Simulation summary

According to DFT (r2SCAN), V6Mo5Pt (Immm) has an energy above the convex hull of 4 meV atom⁻¹, an E_coh of 5.41 eV per atom, a total density of states (TDOS) at E_F of 0.49 per eV per atom, an unenhanced Sommerfeld coefficient γ of 13.8 mJ/(mol K²), a density ρ of 9.53 g/cc and an energy of formation including the spin-orbit interaction of -0.252 eV per atom. According to DFT (r2SCAN), CoZnGa4 (Ibam) has an energy above the convex hull of 80 meV atom⁻¹, an E_coh of 2.97 eV per atom, a total density of states (TDOS) at E_F of 0.23 per eV per atom, an unenhanced Sommerfeld coefficient γ of 3.24 mJ/(mol K²) and a density ρ of 6.72 g/cc. According to r2SCAN, harmonic, at constant volume, Li2Ag6Al (P4_2/mnm) has a harmonic heat capacity at 298 K by r2SCAN of 209.7 J/(mol K). According to DFT (r2SCAN), U2Ir2In (P4/mbm) has an energy above the convex hull of 0.0 meV atom⁻¹, an E_coh of 6.14 eV per atom, a total density of states (TDOS) at E_F of 1.00 per eV per atom, an unenhanced Sommerfeld coefficient γ of 11.75 mJ/(mol K²), a density ρ of 15.3 g/cc and an energy of formation including the spin-orbit interaction of -0.655 eV per atom.